{"formula": "Tb-Pt-Sn compound TbPt₂Sn", "sg": "No. 194", "xc": "DFT-r2SCAN", "bulk modulus [GPa]": 142}
{"formula": "ullmannite-type BiIrSe", "xc": "DFT-r2SCAN", "bulk modulus [GPa]": 128}